crystal & space group & theory & result \\
\hline
TlBF$_4$ & I4$_1$/amd & r2SCAN with spin-orbit coupling & VB-edge spin splitting Δ$_v$ from r2SCAN 0.000 meV; α$_R$ (VBM, r2SCAN) 0.00 eV Å; r²SCAN spin-splitting energy ΔE at the CBM 0.000 meV; Rashba parameter at the conduction band minimum (r2SCAN) 0.00 eV Å; valley splitting at the valence band maximum (r2SCAN) 0.000 meV \\
TlNaSe$_2$ & I4/mcm & r2SCAN with spin-orbit coupling & VB-edge spin splitting Δ$_v$ from r2SCAN 0.000 meV; α$_R$ (VBM, r2SCAN) 0.00 eV Å; r²SCAN spin-splitting energy ΔE at the CBM 0.000 meV; Rashba parameter at the conduction band minimum (r2SCAN) 0.00 eV Å; valley splitting at the valence band maximum (r2SCAN) 0.000 meV \\
PaCI & P4/nmm & r2SCAN with spin-orbit coupling & VB-edge spin splitting Δ$_v$ from r2SCAN 0.000 meV; α$_R$ (VBM, r2SCAN) 0.00 eV Å; r²SCAN spin-splitting energy ΔE at the CBM 0.000 meV; Rashba parameter at the conduction band minimum (r2SCAN) 0.00 eV Å; valley splitting at the valence band maximum (r2SCAN) 0.000 meV \\
Sr5Sn3TeBr14 & Imm2 & r2SCAN with spin-orbit coupling & VB-edge spin splitting Δ$_v$ from r2SCAN 141 meV; α$_R$ (VBM, r2SCAN) 0.73 eV Å; proportion of spin along one axis at the top of the valence band (r2SCAN meta-GGA) 98 %; overall weight of one spin axis in the VB-edge spin texture with the r2SCAN meta-GGA 98 %; r²SCAN spin-splitting energy ΔE at the CBM 13 meV \\